A Tl_Al center in Al4Ga4Fe4Sc (I4/mmm, tetragonal) (6.25% Tl substitution) was studied in r2SCAN, where its density of states within about 0.4 eV of the Fermi energy equals 0.476 states/eV per atom, its spin polarization near the Fermi level equals -28.46 %, its total magnetic moment per cell equals 30.67 μB and its maximum atom-resolved spin moment equals 2.245 μB.
Within r2SCAN with spin–orbit coupling, electrons in Sr2AlO3F (P4/nmm) is found to have a thermopower S with 1e+18 carriers/cm³ at room temperature of -419 uV/K, a thermopower S with 1e+19 carriers/cm³ at room temperature of -228 uV/K, a thermopower S with 1e+20 carriers/cm³ at room temperature of -82 uV/K and a thermopower S with 1e+21 carriers/cm³ at room temperature of -24 uV/K.
A Se_O center in anatase titania (I41/amd, tetragonal) (site fraction 1/20) was studied in r2SCAN+rVV10 (remark: doubtful: it includes the strain energy of another functional's geometry), where its ΔE_sub equals 5.51 eV.
Within r2SCAN+rVV10, SrAs (P-62m, hexagonal) is found to have a 4s-projected electron count per As site in the occupied bands of 1.7, an As 4s-band center vs. VBM (occupied states) of -10.03 eV, a 4p-projected electron count per As site in the occupied bands of 4.4 and an As 4p-band center vs. VBM (occupied states) of -1.92 eV.